MS0 predicts that Pt₂S₄Te₂V (C2/m) (remark: another spin order may be lower) has a magnetic moment of 1.39 μB/formula unit.